DFT results

Calculations on a substitutional In atom in lonsdaleite silicon (at the chemical potential limit most favorable to the defect) with r2SCAN with HSE06 band edges yield a midgap formation energy of 1.11 eV.